Computed values

Q: What does r2SCAN give for Sc8Cu2Ga (C2/m)?
A: The convex hull distance ΔE_hull is 97 meV per atom, the atomization energy per atom is 4.06 eV per atom, the density of states at the Fermi level is 0.78 per eV per atom, the Sommerfeld parameter γ from the bare DOS at EF is 20.2 mJ/(mol K²) and the theoretical density is 4.01 g/cm³.

Q: What does r2SCAN give for Sc2MoRu5B2 (P4/mbm)?
A: The convex hull distance ΔE_hull is 0.0 meV per atom, the atomization energy per atom is 6.30 eV per atom, the density of states at the Fermi level is 0.57 per eV per atom, the Sommerfeld parameter γ from the bare DOS at EF is 13.5 mJ/(mol K²) and the theoretical density is 8.88 g/cm³.

Q: What does r2SCAN give for Y2Rh4ZnGa3 (P-4m2)?
A: The convex hull distance ΔE_hull is 20 meV per atom, the atomization energy per atom is 4.82 eV per atom, the density of states at the Fermi level is 0.44 per eV per atom, the Sommerfeld parameter γ from the bare DOS at EF is 10.4 mJ/(mol K²) and the theoretical density is 8.13 g/cm³.

Task: estimate the r2SCAN result for LaFeCoSi2 (I-4m2).
Answer: convex hull distance ΔE_hull 34 meV per atom, atomization energy per atom 5.09 eV per atom, density of states at the Fermi level 0.65 per eV per atom, Sommerfeld parameter γ from the bare DOS at EF 7.65 mJ/(mol K²) and theoretical density 6.28 g/cm³